Calculated properties

Calculations on YPtZn (1 0 0) (Pnma, No. 62) (Y-terminated, with Zn beneath) with r²SCAN yield a mean tensile surface stress (τ_11 + τ_22)/2 of 1.2 N/m.

Calculations on Sr3MnN3 (10-10) (P6_3/m, No. 176) (Sr-terminated, with N and Sr beneath) with r²SCAN yield a mean tensile surface stress (τ_11 + τ_22)/2 of 0.8 N/m.

Calculations on the (010) surface of Co7Al12 (P-1) (ending in half a plane of CoAl2 over CoAl) with r²SCAN yield a mean tensile surface stress (τ_11 + τ_22)/2 of 1.2 N/m.

Calculations on the (001) surface of Ti2Co2Ir2GaAl (P-4m2) (ending in half a plane of TiGa over CoIr) with r²SCAN yield a mean tensile surface stress (τ_11 + τ_22)/2 of 3.6 N/m.

Calculations on Fe7Co (0 1 1) (Immm, No. 71) (terminated by half a plane of Fe, with Fe, Fe, Fe and Co beneath) with r²SCAN yield a mean tensile surface stress (τ_11 + τ_22)/2 of 2.1 N/m.

Calculations on the (001) surface of SnGe3Te4 (Pmmm) (ending in half a plane of GeTe over GeTe and SnTe) with r2SCAN+rVV10 yield a mean tensile surface stress (τ_11 + τ_22)/2 of -0.1 N/m.

With r²SCAN, we obtain for TaSiAs (1 0 0) (P4/nmm, No. 129) (terminated by half a plane of TaSiAs, with TaSiAs beneath) a mean tensile surface stress (τ_11 + τ_22)/2 of 1.6 N/m.

With r²SCAN, we obtain for NiAs-type IrSn (10-10) (P6_3/mmc, No. 194) (Sn-terminated, with 2 Ir beneath) a mean tensile surface stress (τ_11 + τ_22)/2 of 0.1 N/m.